Computed values

Calculations on CuAuBa$_2$As$_2$ (11$\bar{2}$0) (No. 187) (8.8-Å-thick slab) with r2SCAN+D3(BJ)-ATM+SOC yield a surface EA of 2.63 eV. With HSE06, we obtain for HgMgTe$_2$ (1 0 0) (No. 31) (6.9-Å-thick slab) a surface EA of 3.52 eV. With LDA, we obtain for a sheet of Pb2SeTe (remark: doubtful) an EA of 3.69 eV. With PBEsol, we obtain for Ca$_2$GeP$_2$ (1 0 0) (No. 36) (7.6-Å-thick slab) a surface EA of 2.72 eV. With HSE06, we obtain for Bi$_2$Co$_2$NbSc (0 0 1) (No. 31) (outermost layer Co, subsurface NbBi, from the bulk band edges) a surface EA of 2.85 eV. Calculations on ScYTe$_3$ (0 0 1) (No. 11) (outermost layer Te, subsurface Y, from the bulk band edges) with HSE06 yield a surface EA of 5.66 eV. With r2SCAN+D4, we obtain for Zn$_4$CdO$_5$ (1 0 0) (No. 82) (3.7-Å-thick slab) a surface EA of 4.83 eV. Calculations on Ga$_2$Ge$_2$O$_7$ (0 1 0) (No. 12) (4.3-Å-thick slab) with PBEsol yield a surface EA of 4.52 eV. Calculations on GeVTe$_6$ (2 0 $\bar{1}$) (No. 12) (outermost layer Te, subsurface Te and Te, from the bulk band edges) with HSE06 yield a surface EA of 4.41 eV. With r2SCAN+U, we obtain for the (100) surface of CuMnVO4 (Cmcm) (ending in half a plane of O over CuMnVO2, 2 O and CuMnVO2, from the bulk band edges) a surface EA of 4.06 eV. With r2SCAN+rVV10, we obtain for SnSbBS$_4$ (1 0 $\bar{1}$) (No. 4) (outermost layer Sn, subsurface S, from the bulk band edges) a surface EA of 3.71 eV. With r2SCAN+rVV10, we obtain for Ba$_4$Si$_3$Br$_2$ (0 1 0) (No. 14) (outermost layer Ba, subsurface Ba and Ba, from the bulk band edges) a surface EA of 2.43 eV. Calculations on TiNaCs$_2$Cl$_6$ (1 1 0) (No. 225) (7.3-Å-thick slab) with r2SCAN yield a surface EA of 3.75 eV. Calculations on the (001) surface of Ca2SiO4 (C2/c) (11.9 Å film) with PBEsol yield a surface EA of 2.49 eV. With r2SCAN, we obtain for Ge$_2$Si$_5$ (0 0 1) (No. 12) (hydrogen-terminated film, 17.6 Å thick) a surface EA of 3.65 eV. Calculations on SnScCuSeS$_2$ (1 0 0) (No. 63) (outermost layer SnScCuSeS2, subsurface SnScCuSeS2, from the bulk band edges) with HSE06 yield a surface EA of 3.99 eV. With HSE06, we obtain for Ga$_7$ScN$_8$ (0 0 1) (No. 8) (outermost layer ScGaN$_2$, subsurface Ga$_2$N$_2$, from the bulk band edges) a surface EA of 1.43 eV. Calculations on the (0001) surface of CrBr3 (R-3) (ending in 3 Br over 2 Cr, from the bulk band edges) with HSE06 yield a surface EA of 4.54 eV. Calculations on SnAgBaNaSe$_4$ (1 0 0) (No. 82) (7.4-Å-thick slab) with PBEsol+D3(BJ)+SOC yield a surface EA of 3.82 eV. With HSE06, we obtain for the (102) surface of Pb2As3O6Br (P21/m) (ending in Pb over O, from the bulk band edges) a surface EA of 1.72 eV. With r2SCAN, we obtain for the (01-12) surface of Sr4RuO6 (R-3c) (ending in O over Sr, from the bulk band edges) a surface EA of 3.36 eV. With HSE06, we obtain for Sn$_2$Zn$_2$Sb$_3$P (1 0 0) (No. 5) (outermost layer half a plane of Sb, subsurface ZnSn, from the bulk band edges) a surface EA of 4.20 eV. Calculations on a two-dimensional structure of As$_5$P (No. 39) (2-layer stack) with r2SCAN+D3(BJ) (remark: doubtful) yield a surface EA of 4.00 eV. Calculations on anti-Ruddlesden–Popper Ca$_4$As$_2$O (1 0 3) (No. 139) (outermost layer half a plane of Ca, subsurface As, from the bulk band edges) with HSE06 yield a surface EA of 0.46 eV. Calculations on the (100) surface of CsBiNb2O7 (Pmc21) (ending in half a plane of Cs over O, from the bulk band edges) with r2SCAN yield a surface EA of 1.13 eV. Calculations on the (001) surface of CsBa2Cr2F11 (I4/mmm) (ending in CsF over Cr, from the bulk band edges) with r2SCAN+U yield a surface EA of 1.63 eV. With HSE06, we obtain for AlInBP$_3$ (0 1 0) (No. 44) (9.2-Å-thick slab) a surface EA of 4.87 eV. Calculations on Ru$_2$SrO$_6$ (0001) (No. 193) (outermost layer half a plane of Sr, subsurface 3 O, from the bulk band edges) with r2SCAN yield a surface EA of 2.62 eV. Calculations on rock salt barium selenide (2 1 0) (outermost layer BaSe, subsurface BaSe, from the bulk band edges) with HSE06 yield a surface EA of 2.11 eV. Experiment gives BaSe (cubic, Fm-3m) a surface electron affinity of 0.95 eV (298 K). Calculations on C$_{12}$H$_8$Hg$_2$I$_4$N$_6$ (1 1 $\bar{1}$) (No. 2) (outermost layer I (out of HgNI), subsurface Hg (out of HgNI), I, H (out of CH$_3$), CH$_2$ (out of CH$_3$) and 2 C, from the bulk band edges) with r2SCAN+rVV10 yield a surface EA of 4.85 eV. With r2SCAN, we obtain for the (010) surface of Na2CdCl4 (Pbam) (ending in Na over Cl, from the bulk band edges) a surface EA of 3.18 eV. Calculations on the (100) surface of HgZn4Te5 (I-4m2) (6.5 Å film) with HSE06 yield a surface EA of 3.43 eV.